When TiZrGe in Pmm2 is calculated with r2SCAN, the density is 6.389 g/cm³, the mean distance to the nearest neighbour is 2.727 Å, the lattice constant a is 3.818 Å, the lattice constant b is 3.864 Å, the lattice constant c is 7.460 Å and the mean distance from the Zr site to its first shell of neighbours is 2.768 Å.
When Zr₆₇Ti₃₃ glass is calculated with r2SCAN (remark: a learned potential made the glass), the density is 5.991 g/cm³, the mean coordination is 12.193, the mean bond length is 3.106 Å and the formation energy is 0.136 eV/atom.